Calculated properties

crystal & symmetry & functional & remark & bulk over shear modulus & longitudinal sound speed [km/s] & transverse sound speed [km/s] & mean sound speed [km/s] & Debye temperature [K] & minimum lattice thermal conductivity [W/(m K)] \\
\hline
Ca$_{2}$Ni$_{3}$CuSi$_{2}$ & P3m1 & r2SCAN & metallic, and in good metals electrons carry most of the heat & 1.93 & 5.63 & 3.12 & 3.48 & 403 & 1.0 \\